DFT results

Task: estimate the DFT (PBEsol) result for AgSSeY [No. 35] (+1.5% uniaxial strain along [010]).
Answer: energy relative to the unstrained cell 1.352 meV/atom and uniaxial stress, positive in tension 1.297 GPa

Q: What does SevenNet-0 (machine-learned potential) give for C15 Co₂Yb (+3% biaxial strain in the (001) plane)?
A: The energy relative to the unstrained cell is 2.050 meV/atom and the mean in-plane stress, positive in tension is 0.930 GPa.

Task: estimate the PET-OMat-S (machine-learned potential) result for InGa2BSb3P [Cm] (+1% biaxial strain in the (010) plane).
Answer: energy relative to the unstrained cell 1.535 meV/atom and mean in-plane stress, positive in tension 0.970 GPa

Task: estimate the r²SCAN+D3(BJ) result for Sb₂Se₂Te [No. 166] (+2% uniaxial strain along [11-20]).
Answer: energy relative to the unstrained cell 2.154 meV/atom and uniaxial stress, positive in tension 1.190 GPa

Q: What does DFT (PBEsol) give for CdHfN2 [R-3m] (+0.8% biaxial strain in the (0001) plane)?
A: The energy relative to the unstrained cell is 2.125 meV/atom and the mean in-plane stress, positive in tension is 3.379 GPa.

Q: What does r2SCAN meta-GGA give for Hg₄Mg₃Se₂Te₅ [No. 160] (+0.8% uniaxial strain along [0001])?
A: The energy relative to the unstrained cell is 0.342 meV/atom and the uniaxial stress, positive in tension is 0.433 GPa.

Q: What does PET-OMat-S (machine-learned potential) give for B₄V₃ [No. 71] (-2% uniaxial strain along [100])?
A: The energy relative to the unstrained cell is 6.135 meV/atom and the uniaxial stress, positive in tension is -11.42 GPa.

Task: estimate the SG4 result for Sc2PbSnO6 [R3] (+1% biaxial strain in the (0001) plane).
Answer: energy relative to the unstrained cell 2.064 meV/atom and mean in-plane stress, positive in tension 2.882 GPa

Q: What does WC give for CF₂N₂Sr₂ [No. 164] (-0.5% uniaxial strain along [1-100])?
A: The energy relative to the unstrained cell is 0.103 meV/atom and the uniaxial stress, positive in tension is -0.349 GPa.

Q: What does GFN1-xTB (tight binding) give for zinc-blende AlP [No. 216] (+1.2% uniaxial strain along [111])?
A: The energy relative to the unstrained cell is 1.129 meV/atom and the uniaxial stress, positive in tension is 1.395 GPa.

Q: What does DFT (PBEsol) give for BaS₄Ti [No. 15] (+1% biaxial strain in the (100) plane)?
A: The energy relative to the unstrained cell is 1.151 meV/atom and the mean in-plane stress, positive in tension is 0.743 GPa.

Q: What does PET-OMat-S+D3(BJ) (machine-learned potential) give for rock-salt CaO [Fm-3m] (-1.5% uniaxial strain along [110])?
A: The energy relative to the unstrained cell is 1.789 meV/atom and the uniaxial stress, positive in tension is -2.758 GPa.

Task: estimate the DFT (PBEsol) result for Cd2Hg4S3Se3 [P3m1] (+3.6% biaxial strain in the (0001) plane).
Answer: energy relative to the unstrained cell 18.99 meV/atom and mean in-plane stress, positive in tension 3.062 GPa

Task: estimate the rVV10 result for Ge5SnS5Te [P3m1] (-3.6% biaxial strain in the (0001) plane) (remark: doubtful).
Answer: energy relative to the unstrained cell 9.969 meV/atom

Task: estimate the r2SCAN meta-GGA result for O₆PbSn₂Sr [No. 121] (+3% biaxial strain in the (100) plane) (remark: doubtful: two programs disagree under PBEsol).
Answer: energy relative to the unstrained cell 20.61 meV/atom

Q: What does optB88-vdW give for InRbS₄Y₂ [No. 187] (+1% biaxial strain in the (11-20) plane)?
A: The energy relative to the unstrained cell is 1.404 meV/atom and the mean in-plane stress, positive in tension is 0.916 GPa.

Q: What does PET-OMat-S (machine-learned potential) give for ordered Mg₀.₂₅Cd₀.₇₅Se₀.₂₅Te₀.₇₅ [No. 160] (+3.6% shear strain between [11-20] and [0001])?
A: The energy relative to the unstrained cell is 1.635 meV/atom and the shear stress is 0.430 GPa.

Q: What does rVV10 give for ordered SbSeBr₀.₂₅Cl₀.₇₅ [No. 156] (-2.4% uniaxial strain along [1-100])?
A: The energy relative to the unstrained cell is 2.466 meV/atom and the uniaxial stress, positive in tension is -1.125 GPa.

Task: estimate the EAM (force field) result for Ag₇Cu [No. 123] (+1% biaxial strain in the (110) plane).
Answer: energy relative to the unstrained cell 0.820 meV/atom and mean in-plane stress, positive in tension 0.781 GPa

Task: estimate the DFT (PBEsol) result for ordered Ba₁.₅Sr₁.₂₅Ca₀.₂₅Mg [No. 12] (+2% biaxial strain in the (010) plane) (remark: doubtful).
Answer: energy relative to the unstrained cell 2.212 meV/atom

Task: estimate the DFT (PBEsol) result for fergusonite LuNbO₄ (+2.4% uniaxial strain along [100], other dimensions held).
Answer: energy relative to the unstrained cell 4.956 meV/atom and uniaxial stress, positive in tension 5.399 GPa

Task: estimate the DFT (PBEsol) result for ordered In₁.₅Ga₀.₅NAs [No. 8] (+1% biaxial strain in the (010) plane).
Answer: energy relative to the unstrained cell 2.116 meV/atom and mean in-plane stress, positive in tension 1.710 GPa

Q: What does PET-OMat-S (machine-learned potential) give for Cs₂S₃Si [No. 12] (+3% uniaxial strain along [100], other dimensions held)?
A: The energy relative to the unstrained cell is 2.242 meV/atom and the uniaxial stress, positive in tension is 0.651 GPa.

Q: What does MACE-MPA-0 (machine-learned potential) give for cubic CaF₆Zr (+1.6% biaxial strain in the (001) plane)?
A: The energy relative to the unstrained cell is 4.167 meV/atom and the mean in-plane stress, positive in tension is 1.969 GPa.